Within rev-vdW-DF2, Sc2Ge2Te5 (space group P-3m1) is found to have a unit cell volume (9 atoms) of 256.8 Å³ and a volume per atom of 28.54 Å³.

Within DFT (PBEsol), NbTi2ZrN4 (space group R3m) is found to have a conventional cell volume (hexagonal axes) of 245.4 Å³ and a number of formula units Z of 3.

Within DFT (r2SCAN), monoclinic TaRbO3 is found to have a cell volume V of 666.4 Å³ and a number of atoms in the cell of 40.

Within DFT (r2SCAN), Ti4N5 (space group C2/m) is found to have a unit-cell volume of 186.0 Å³, a number of formula units Z of 2 and a volume per atom of 10.33 Å³.

H8Co3P2O12 (space group P2_1/c) was studied in hybrid DFT (HSE06), where its unit-cell volume (Z = 2) equals 439.5 Å³.

CoCaSi (space group P4/nmm) was studied in r2SCAN+rVV10, where its unit cell volume equals 108.1 Å³, its number of atoms in the cell equals 6 and its volume per atom equals 18.01 Å³.

Within DFT (r2SCAN), LiSrFeAs2 (space group P3m1) is found to have a unit cell volume of 111.0 Å³, a number of atoms in the cell of 5 and a volume per atom of 22.19 Å³.

Within OFR2, Cr3Si-type Mo3Si is found to have a conventional cell volume (8 atoms) of 115.6 Å³.

Within r2SCAN+rVV10, K2PrCl5 (space group Pnma) is found to have a conventional cell volume of 867.5 Å³, a number of formula units Z of 4 and a volume per atom of 27.11 Å³.

Within PET-OMat-S+D3(BJ) (machine-learned potential), CdPbI4 (space group C2/m) is found to have a volume of the conventional unit cell of 466.8 Å³ and a number of atoms in the cell of 12.

Within r2SCAN+SOC, IrTiGe (space group P-6m2) is found to have a unit cell volume (Z = 1) of 44.88 Å³.

AlSc2K3Sb3H3 (space group R3) was studied in DFT (PBEsol), where its unit cell volume (hexagonal axes, 36 atoms) equals 982.5 Å³.

Within r2SCAN+rVV10, V2ZrS5 (space group C2/m) is found to have a volume of the conventional unit cell (32 atoms) of 572.2 Å³.

ScLuSe2 (space group R3m) was studied in r2SCAN+SOC, where its cell volume V (hexagonal axes, 12 atoms) equals 256.2 Å³.

Within hybrid DFT (HSE06), Mg2SiO4 (space group I-42d) is found to have a unit cell volume (28 atoms) of 315.0 Å³.

Within DFT (r2SCAN), Al6OsFe8Si9 (space group P-1) is found to have a unit cell volume of 589.4 Å³ and a number of atoms in the cell of 48.